Calculations on BaNiRhSb2 [I-4m2, #119] with r2SCAN yield a L* (CIELAB colour) of 70, a CIELAB a* (+ red, − green) of 0.00, a yellowness (b*) of 7 and a CIE 1976 a,b chroma of 7.
Calculations on O8S2TlV [R-3, #148] with r2SCAN+U yield a mean-field transition temperature TMF of 4.2 K and a θCW of 4.2 K.
With r2SCAN+rVV10, we obtain for BH3Se [Pmc21, #26] a me* of 0.69 m₀.
With r2SCAN, we obtain for the (100) surface of CaGa4O7 [C2/c] a γ_surf of 1.2 J/m².
With r2SCAN+rVV10, we obtain for GaSbSe5Sr2 [Cmc21, #36] (at 300 K) a median mean free path Λ of thermal energy carriers of 12 nm, a median group velocity vg of the heat carriers of 1.7 km/s and a median heat-carrier lifetime of 6.2 ps.
With PBEsol, we obtain for an iridium-on-molybdenum substitution (IrMo) (site 1 of 2) in beta′-molybdenum trioxide (1 in 8) a substitutional energy of 6.4 eV.
With r2SCAN with HSE06 band edges, we obtain for a magnesium-site vacancy (VMg) in magnesium sulfate [Cmcm, #63] (in the growth that favours it most) (remark: further charges may be stable) a defect formation energy at the valence band maximum (q = -1) of 4.41 eV and a defect formation energy at the valence band maximum (q = -2) of 7.21 eV.
Calculations on ZrMn2Si2 [I4/mmm] with r2SCAN yield an unscreened Drude plasma energy of 4.22 eV, a minimum unscreened plasma energy over polarizations of 3.81 eV, a lowest plasmon excitation energy of 18.90 eV, a total solar absorptance of an opaque surface of 45 %, a fraction of daylight transmitted by a 10-nm-thick film of 25 % and a width of the photon-energy range with hyperbolic dispersion of 0.00 eV.
Calculations on dehydroxylated pyrophyllite (Al2O11Si4) [P-1, #2] with HSE06 yield a computed VBM–CBM gap of 6.1 eV.
With HSE06, we obtain for ordered AlP0.25As0.25Sb0.5 [Pmm2, #25] a computed VBM–CBM gap of 1.6 eV.
Calculations on tungsten diselenide [P63mc, #186] (at 600 K) with r2SCAN+rVV10 yield a lattice thermal conductivity of 19 W/m-K, a κL (isotopically pure) of 19 W/m-K, a lattice thermal conductivity κL for 100 nm grains of 10 W/m-K, a lattice thermal diffusivity of 9.5 mm²/s, an isochoric volumetric heat capacity of 1.95 MJ/(m³ K) and an anharmonic linewidth/frequency (heat-capacity-weighted, %) of 0.50.
Calculations on InNTi3 [Cmmm, #65] with HSE06 (remark: doubtful: it includes the strain energy of another functional's geometry) yield a ΔHf of -0.9 eV per atom.